Crystal & Space group & Method & Result \\
\hline
LuNi$_{4}$Cd & F$\bar{4}$3m, no. 216 & r2SCAN & volume of the unit cell 328.8 Å³; number of formula units Z 4 \\
Gd2YAl3WO12 & P1 & r²SCAN+U & unit cell volume 208.8 Å³; number of atoms in the cell 19; volume per atom 10.99 Å³ \\
Li$_{2}$TaNbO$_{6}$ & Pmm2, no. 25 & PBEsol & unit-cell volume 123.4 Å³; number of atoms in the cell 10 \\
SnGeSi$_{2}$O$_{8}$ & Pmmm, no. 47 & PBEsol & unit cell volume 112.6 Å³; number of formula units Z 1; volume per atom 9.387 Å³ \\
Hf$_{3}$C$_{2}$N & P$\bar{3}$m1, no. 164 & PBEsol & volume of the unit cell 71.94 Å³; number of formula units Z 1 \\
full-Heusler ZrNi$_{2}$Sn & - & PBEsol & volume of the unit cell 241.7 Å³; number of formula units Z 4; volume per atom 15.11 Å³ \\
CaCo3V4O12 & P1 & r²SCAN+U & unit cell volume 199.0 Å³; number of formula units Z 1 \\
Fe$_{2}$NiIrPt & P2/m, no. 10 & r2SCAN & volume of the conventional unit cell 130.8 Å³; number of formula units Z 2 \\